Computed values

crystal, space group, theory, unit-cell volume (16 atoms) [Å³]
Zr2RuPd, Fm-3m, DFT-PBEsol, 279.9